## La<sub>2</sub>Sr<sub>3</sub>Sb<sub>4</sub> in P6<sub>3</sub>/mmc, #194
DFT-r2SCAN results
unit cell volume: 708.8 Å³
number of formula units Z: 2

## MoNb<sub>2</sub>Ti in Fm-3m, #225
DFT-r2SCAN results
unit cell volume (Z = 4): 271.2 Å³

## Pb<sub>2</sub>Mn<sub>2</sub>Ca in I4/mmm, #139
DFT-PBE results
remark: not the ground state
unit cell volume (10 atoms): 254.1 Å³

## YIrAs in I41md
DFT-r2SCAN results
unit cell volume: 241.3 Å³
number of atoms in the cell: 12